Computed values

Compound & Symmetry & Method & Formation energy [eV per atom] \\
\hline
protactinium plutonium sulfide (PaPuS$_{4}$) & No. 123 & r2SCAN & -1.98 \\
thallium bismuth disulfide & No. 160 & vdW-DF2 & -0.56 \\
CsAg2CeCl6 & R-3 & r²SCAN+U & -1.78 \\
Ba$_{2}$NdSbO$_{6}$ & No. 148 & r2SCAN & -2.86 \\